LiHSe (lithium hydroselenide) in No. 9, +1.6% uniaxial strain along [001] by MS1 (remark: doubtful: the cells may differ in a second way, such as a distortion that only some of them made, so their differences needn't come from the stated change) → uniaxial normal stress (compression negative) 0.498 GPa
Ba$_2$LaTaO$_6$ in No. 148, +0.8% uniaxial strain along [1-100] by PBEsol (remark: doubtful: the cells may differ in a second way, such as a distortion that only some of them made, so their differences needn't come from the stated change) → uniaxial normal stress (compression negative) 0.588 GPa